Simulation summary

[PET-MAD, on structures that it relaxed and DFT didn't] iridium silicide (IrSi₂) in C2/m, (111̄)-oriented surface (remark: on (11−1), nearest to Ir and Si): MLIP energy of adjacent coadsorbed CH₄ fragments (MLIP-relaxed structures) = -0.07 eV